compound  space group  system  theory  remark  result
YZrPt2  P21/m  -  r²SCAN  -  DOS at E_F 0.72 per eV per atom
FeV2O6  P42nm  -  r2SCAN+U  -  total magnetic moment per atom 0.00 μB per atom
Cu3SbSe4  I-42m  -  r²SCAN  -  rms displacement of Cu along c at 298 K 0.133 angstrom; rms vibrational amplitude of copper in a direction perpendicular to c at 298 K 0.131 angstrom; rms displacement of Sb along c at 298 K 0.100 angstrom; rms vibrational amplitude of antimony in a direction perpendicular to c at 298 K 0.102 angstrom; rms displacement of Se along c at 298 K 0.108 angstrom; rms vibrational amplitude of selenium in a direction perpendicular to c at 298 K 0.109 angstrom
TiMoB2  Amm2  -  r²SCAN  -  elastic shear modulus 226 GPa; elastic modulus 533 GPa; Poisson's coefficient ν 0.18; mass density 6.70 g/cm^3; bulk modulus (K) 276 GPa; universal anisotropy index (5G_V/G_R + K_V/K_R − 6) 0.06
CdMnSSe  Pmm2  ferromagnetic order  r²SCAN  -  largest on-site spin moment 4.328 Bohr magnetons
CaGdLiSe3  C2/m  -  r²SCAN  -  volume 24.5 A^3/atom
La2MgSn  Fm-3m  -  r²SCAN  -  spectral position of the reflectivity minimum 720 nm; dip reflectance 50 %
non-crystalline Ge0.22Sb0.12Se0.66  -  -  r2SCAN+rVV10  a learned potential made the glass  ρ 4.458 g/cm^3; Young's modulus E 15.206 GPa; mean coordination number 2.577; average bond length d_avg 2.450 angstrom; formation energy per atom (E_form) -0.203 eV per atom
ordered SnTe0.5Se1.5  Pm  -  r2SCAN+rVV10  -  B/G 1.71; longitudinal wave speed c_L 3.02 km/s; transverse elastic wave velocity v_t 1.73 km/s; average sound speed v_avg 1.92 km/s; Debye temperature θ_D 189 K; minimum lattice thermal conductivity 0.39 W m⁻¹ K⁻¹
N2Sc4Te3  Pnma  Cl at the Te position (4-fold site), 1/12 substitution  WC  doubtful  total magnetization of the cell 0.325 Bohr magnetons; largest on-site spin moment 0.067 Bohr magnetons
C52H32N6  P-1  pressure: 1 GPa  non-SCC DFTB+LJ (tight binding)  -  theoretical energy band gap 1.54 eV
CdCrS4Sn  Imma  -  r²SCAN  -  total magnetic moment per atom 0.34 μB per atom